First-principles data

Crystal  Theory  Remark  Hole barrier [eV]
Ti3Tl on amorphous SiO2  r2SCAN with HSE06 band edges  a learned potential made the glass; doubtful  5.116
Al0.7La0.3O1.5 on GaN  r2SCAN with hybrid band edges  a learned potential made the glass  0.891
crystalline WZrC2 on amorphous HfO2 with 2 O/nm² between them  r2SCAN with HSE06 band edges  a learned potential made the glass; doubtful  3.104
largely disordered Lu3Ca/HfO2 interface  r2SCAN with HSE06 band edges  a learned potential made the glass; doubtful  4.594
Ti0.7Si0.3O2 on ML WS2  r2SCAN with hybrid band edges  a learned potential made the glass; this method failed its lab check  3.224
crystalline Nb3Zn/ZrO2 interface  r2SCAN with HSE06 band edges  a learned potential made the glass; doubtful  4.138
largely disordered IrPb/Al2O3 interface  r2SCAN with HSE06 band edges  a learned potential made the glass; doubtful  4.137
crystalline MoTiC2/HfSiO4 interface, interfacial oxygen 7 nm⁻²  r2SCAN with HSE06 band edges  a learned potential made the glass; doubtful  4.138